Measured properties

Experiments find that AgTcO4 (scheelite, I41/a, Z = 4, X-ray diffraction) has a volume of the unit cell of 336 Å³.
Experiments find that In3Zr (D022, I4/mmm, Z = 2) has a volume of the unit cell of 175.8 Å³.